DFT results

- NaBiHf2O6 [R3], neutral Na-on-Hf antisite (site 2 of 2), 40-atom cell: r2SCAN+rVV10 net spin magnetisation per cell 1 Bohr magnetons, maximum local spin moment 0.203 Bohr magnetons
- CaMo6Te6 [P-6], neutral Te interstitial, 26-atom cell: revTPSS (remark: doubtful: the moment doesn't fit the electron count, so bands are partly filled on this k-mesh) net spin magnetisation per cell 1.331 Bohr magnetons, maximum local spin moment 0.419 Bohr magnetons
- AlInN8Sc6 [P-42m], neutral Sc vacancy (site 2 of 3), simulation box of 32 atoms: PBEsol (remark: doubtful: two programs disagree under PBEsol) net spin magnetisation per cell 0.111 Bohr magnetons
- YScO3 [R3], Pb substituting for Sc (site 2 of 2), 1 in 8: LDA net spin magnetisation per cell 0.998 Bohr magnetons, maximum local spin moment 0.200 Bohr magnetons